[r2SCAN meta-GGA] Mg2CuGa3 (Pmm2, #25): absorption of a small sphere in water (400 to 700 nm) = 10 μm²/μm³, absorption of a small sphere in water (700 to 1350 nm) = 3.3 μm²/μm³
[r2SCAN meta-GGA] Rh3IrIn4 (P4/mmm): absorption of a small sphere in water (400 to 700 nm) = 19 μm²/μm³, absorption of a small sphere in water (700 to 1350 nm) = 6.7 μm²/μm³
[r2SCAN meta-GGA] Nb5GaSi2 (I4/mcm, #140): absorption of a small sphere in water (400 to 700 nm) = 12 μm²/μm³, absorption of a small sphere in water (700 to 1350 nm) = 4.5 μm²/μm³
[r2SCAN+rVV10] La3GaI3 (I4_132, #214): absorption of a small sphere in water (400 to 700 nm) = 16 μm²/μm³, absorption of a small sphere in water (700 to 1350 nm) = 9.6 μm²/μm³
[r2SCAN meta-GGA] Sc6N5 (C2/m, #12): absorption of a small sphere in water (400 to 700 nm) = 12 μm²/μm³, absorption of a small sphere in water (700 to 1350 nm) = 13 μm²/μm³
[r2SCAN meta-GGA] Co3Zn4 (I4/mmm, #139): absorption of a small sphere in water (400 to 700 nm) = 17 μm²/μm³, absorption of a small sphere in water (700 to 1350 nm) = 4.4 μm²/μm³
[r2SCAN meta-GGA] Sm3Ir2Si2 (Cmcm, #63): absorption of a small sphere in water (400 to 700 nm) = 15 μm²/μm³, absorption of a small sphere in water (700 to 1350 nm) = 5.6 μm²/μm³
[r2SCAN meta-GGA] LaZr2Cu (P4mm, #99): absorption of a small sphere in water (400 to 700 nm) = 16 μm²/μm³, absorption of a small sphere in water (700 to 1350 nm) = 3.6 μm²/μm³